tetragonal barium triselenide in P-421m, Va_Se⁰ center, Wyckoff 2c, x = 0, y = 0.5, z = 0.17, selenium-rich by r2SCAN+rVV10 → change in total magnetization 0.0 μB
tetragonal Ti4O5 in I4/m, Va_O⁰ center, 8h site at (0.19, 0.59, 0), O-rich conditions by r2SCAN+U → change in total magnetization 0.0 μB